Calculated properties

Calculations on ThHf2O6 [C2/c] with HSE06 hybrid DFT yield a unit cell volume of 493.2 Å³ and a number of atoms in the cell of 36.
Calculations on NiAl2In [P2/m] with PET-OMAD-S (machine-learned potential) yield a unit cell volume of 130.7 Å³, a number of atoms in the cell of 8 and a volume per atom of 16.33 Å³.
With AM05, we obtain for GaBPSb [P3m1] a cell volume (4 atoms) of 77.32 Å³.
With r2SCAN meta-GGA, we obtain for Ag2PbGeS4 [Ama2] a cell volume V (32 atoms) of 729.3 Å³.